Computed values

With r2SCAN+rVV10, we obtain for Mn3Te2Se4 [P3m1] a total magnetic moment of 9.3 μB per formula unit.
With LDA, we obtain for BiNiO3 [R3m] a total magnetic moment of 0.00 μB per formula unit.
Calculations on LiBeP [P4/nmm] with LAK yield a total magnetic moment of 0.00 μB per formula unit.
With WC, we obtain for MnGeS2 [C2/m] a total magnetic moment of 0.00 μB per formula unit.